Calculated properties

Q: What does r2SCAN+rVV10 give for Cu₂GaS₃ in Cc?
A: The cell volume V (Z = 4) is 431.3 Å³.

Q: What does DFT (r2SCAN) give for ZnPbS₂ in P4/mmm?
A: The cell volume V is 87.35 Å³ and the number of atoms in the cell is 4.